First-principles data

r²SCANh run on RaTiO3 in Amm2 finished: unit-cell volume = 138.6 Å³, number of formula units Z = 2